Tl2OsF6 [P-3m1] / r2SCAN / dNN(Os–F) 1.95 Å / dNN(Tl–F) 2.93 Å
Ba3O2Cl2 [C2/m] / r2SCAN+rVV10 / dNN(Ba–O) 2.51 Å / dNN(Ba–Cl) 3.15 Å
CsRbInCl3 [C2/m] / r2SCAN+rVV10 / dNN(In–Cl) 2.78 Å / dNN(Rb–Cl) 3.17 Å / dNN(Cs–Cl) 3.39 Å
V2Ni9Al [P4/mmm] / r2SCAN / dNN(V–Ni) 2.44 Å / smallest nickel–nickel separation d_min 2.48 Å / dNN(Ni–Al) 2.49 Å
TlCe(SO4)2 [R-3m] / r2SCAN+U / dNN(S–O) 1.48 Å / dNN(Ce–O) 2.49 Å / dNN(Tl–O) 3.13 Å
Nb8RhSi2Sb4 [I-42m] / r2SCAN / smallest silicon–silicon separation d_min 2.49 Å / dNN(Rh–Sb) 2.59 Å / dNN(Nb–Si) 2.62 Å
Li2BaCl4 [I-42d] / r2SCAN+rVV10 / dNN(Li–Cl) 2.36 Å / dNN(Ba–Cl) 3.05 Å
WPd4Ag [Pmmm] / r2SCAN / smallest palladium–palladium separation d_min 2.65 Å / dNN(W–Pd) 2.66 Å / smallest silver–silver separation d_min 2.77 Å
Sr3PbH2 [Cmcm] / r2SCAN+rVV10 / dNN(Sr–H) 2.41 Å / dNN(Sr–Pb) 3.52 Å
WRh5Ir4 [P1] / r2SCAN / dNN(Rh–Ir) 2.66 Å / dNN(W–Ir) 2.66 Å / smallest iridium–iridium separation d_min 2.67 Å / smallest rhodium–rhodium separation d_min 2.67 Å
Ta2MoSeS5 [Cm] / r2SCAN+rVV10 / dNN(Mo–S) 2.43 Å / dNN(Ta–S) 2.45 Å / dNN(Mo–Se) 2.55 Å
Ba2Pd3PtSb4 [P-4m2] / r2SCAN / dNN(Pd–Sb) 2.72 Å / dNN(Pt–Sb) 2.72 Å / dNN(Ba–Pd) 3.55 Å
Ba4ZnIr3O12 [R-3m] / r2SCAN / dNN(Ir–O) 1.94 Å / dNN(Zn–O) 2.09 Å / dNN(Ba–O) 2.89 Å
rubidium metaarsenite [Pbcm] / r2SCAN / dNN(As–O) 1.69 Å / dNN(Rb–O) 2.84 Å
Ca(SCN)2·2H2O [Pnma] / r2SCAN+rVV10 / dNN(O–H) 0.98 Å / dNN(C–N) 1.17 Å / dNN(C–S) 1.63 Å / dNN(Ca–N) 2.37 Å
RaZnCm2S5 [I4/mcm] / r2SCAN / dNN(Zn–S) 2.30 Å / nearest-neighbour distance d(Cm–S) 2.78 Å / dNN(Ra–S) 3.41 Å
WMo2Ru5 [Fmm2] / r2SCAN / dNN(Mo–Ru) 2.60 Å / dNN(W–Ru) 2.68 Å
Ba2Ni [P63mc] / r2SCAN+rVV10 / dNN(Ba–Ni) 3.05 Å
Rb3NiNp2O9 [P-3m1] / r2SCAN+U / dNN(Np–O) 1.98 Å / dNN(Ni–O) 2.16 Å / dNN(Rb–O) 2.92 Å
Cs3SnF7 [P4/mbm] / r2SCAN / dNN(Sn–F) 1.97 Å / dNN(Cs–F) 2.95 Å
K2U2HfS6 [C2/m] / r2SCAN+rVV10 / dNN(Hf–S) 2.58 Å / dNN(U–S) 2.79 Å / dNN(K–S) 3.14 Å
YIrH3 [Cmcm] / r2SCAN / dNN(Ir–H) 1.66 Å / dNN(Y–H) 2.35 Å
LaIr [Cmcm] / r2SCAN / smallest iridium–iridium separation d_min 2.79 Å / dNN(La–Ir) 2.99 Å
Mg14MnAl [Amm2] / r2SCAN / dNN(Mg–Al) 3.02 Å / dNN(Mg–Mn) 3.02 Å / smallest magnesium–magnesium separation d_min 3.05 Å